Simulation summary

| compound | functional | remark | result |
|---|---|---|---|
| monolayer ZrS2 on Sb(0001) | r2SCAN+rVV10 | - | unrelaxed interfacial cleavage energy 0.283 J m-2; interlayer distance 3.27 Å; contact work function 4.20 eV |
| monolayer WSSe (S side down)/Zr(10-10) interface | r2SCAN+rVV10 | the sheet didn't stay whole | unrelaxed interfacial cleavage energy 1.99 J m-2; interlayer distance 2.07 Å; contact work function 3.91 eV; shift of the vacuum level caused by the 2D overlayer 0.197 eV |
| monolayer GaSe/Sb(0001) interface | r2SCAN+rVV10 | - | unrelaxed interfacial cleavage energy 0.208 J m-2; interlayer distance 3.585 Å; contact work function 4.250 eV; shift of the vacuum level caused by the 2D overlayer -0.094 eV |
| monolayer PtSe2/Ag(100) interface | r2SCAN+rVV10 | - | unrelaxed interfacial cleavage energy 0.902 J m-2; interlayer distance 2.517 Å; contact work function 4.349 eV |